When V6PtAl5 (Immm) is calculated with r2SCAN meta-GGA, the max. atomic-sphere spin moment m_s is 1.71 μ_B.